Computed values

triclinic LiCa3NbN4 [P-1, #2]
functional: r²SCANh
theoretical energy band gap: 3.20 eV